Simulation summary

r2SCAN+DMFT at 600 K with no U on the anions, paramagnetic, at long wavelengths predicts that rock-salt NiO has a n(ω→0) from DMFT of 1.977. As measured, it has a refractive index of 2.37 (293 K).